Simulation summary

| compound | symmetry | theory | ρλ along the worst axis [×10⁻¹⁶ Ω m²] |
|---|---|---|---|
| Sr2NiSn6 | Amm2 | r²SCAN | 118 |